[WC] B2 RuAl (Pm-3m): volume of the conventional unit cell = 26.74 Å³, number of formula units Z = 1
[MEAM (force field)] PtCu₃ (Pmm2) (remark: doubtful: it relaxed to a cell whose proportions differ from the given one's by over 8%): volume of the conventional unit cell = 51.27 Å³, number of formula units Z = 1
[HISS] CuAgCdSnS₂Te₂ (C2): volume of the conventional unit cell (16 atoms) = 432.4 Å³
[r2SCAN+U] Tb₂CuGe₄O₁₂ (P-1): volume of the conventional unit cell (19 atoms) = 252.5 Å³
[r²SCAN] Pt₂AuGa₂ (P4/mbm): volume of the conventional unit cell (Z = 2) = 157.1 Å³, volume per atom = 15.71 Å³
[r2SCAN+rVV10] Cs2NiCl6 (Fm-3m): volume of the conventional unit cell = 1013 Å³, number of formula units Z = 4, volume per atom = 28.14 Å³
[MACE-MPA-0 (machine-learned potential)] ZnCdHfSnO6 (R3): volume of the conventional unit cell (hexagonal axes) = 371.5 Å³, number of atoms in the cell = 30
[GGA-PBEsol] lithium tungstate (R-3): volume of the conventional unit cell (hexagonal axes, 126 atoms) = 1709 Å³
[r²SCAN] GdAuO₃ (Pbcm): volume of the conventional unit cell = 275.4 Å³, number of formula units Z = 4, volume per atom = 13.77 Å³
[r2SCAN+rVV10] Ca₃Sn₂Sb₂Te₂ (P-3m1): volume of the conventional unit cell (Z = 1) = 280.2 Å³
[vdW-DF-cx] tin monophosphide (P-3m1): volume of the conventional unit cell = 100.4 Å³, number of atoms in the cell = 4
[HSE] Hf2CrCd (P4/mmm): volume of the conventional unit cell (4 atoms) = 76.52 Å³, volume per atom = 19.13 Å³
[r²SCAN] C11b molybdenum disilicide: volume of the conventional unit cell (Z = 2) = 80.16 Å³
[r2SCAN+rVV10] Ba4GeAs4 (P-43n): volume of the conventional unit cell (Z = 8) = 2405 Å³
[r²SCAN] CsK2AuO2 (Pnnm): volume of the conventional unit cell = 294.7 Å³, number of formula units Z = 2, volume per atom = 24.56 Å³
[LDA] Hf₂SnS₃Se₃ (R3): volume of the conventional unit cell (hexagonal axes) = 615.8 Å³, number of formula units Z = 3
[r²SCAN] La₂SnSi₂ (Cmmm): volume of the conventional unit cell = 255.1 Å³, number of atoms in the cell = 10, volume per atom = 25.51 Å³
[r²SCAN] HfSnO4 (P-4m2): volume of the conventional unit cell (6 atoms) = 67.05 Å³, volume per atom = 11.18 Å³
[r²SCAN] Na₂HgSnSe₄ (I-4): volume of the conventional unit cell (Z = 2) = 493.8 Å³, volume per atom = 30.86 Å³
[Stillinger-Weber (force field)] Cd₃SSeTe (Cm): volume of the conventional unit cell (12 atoms) = 343.3 Å³
[GGA-PBEsol] cubic perovskite calcium ferrate(IV) (Pm-3m): volume of the conventional unit cell = 51.37 Å³, number of formula units Z = 1, volume per atom = 10.27 Å³
[EAM (force field)] CoAgCu₆ (P4/mmm): volume of the conventional unit cell = 101.0 Å³, number of formula units Z = 1, volume per atom = 12.62 Å³
[r2SCAN+rVV10] K₄Pd₂S₃O₃ (Cm): volume of the conventional unit cell (Z = 2) = 453.5 Å³, volume per atom = 18.90 Å³
[r²SCAN] Ti₂Ru₃Ni₂Al₃ (P4mm): volume of the conventional unit cell (10 atoms) = 132.7 Å³